Simulation summary

We ran DFT (r2SCAN) on Ca2Zn4GaAl3 in P-4m2 and found that its electric field gradient Vzz at Ca is 1.23 ×10²¹ V/m², its electric field gradient asymmetry η at the calcium nucleus is 0.28, its abs(CQ) for Ca is 1.21 MHz, its highest Ca NQR frequency is 0.258 MHz, its electric field gradient Vzz at Ga is -2.62 ×10²¹ V/m² and its electric field gradient asymmetry η at the gallium nucleus is 0.00.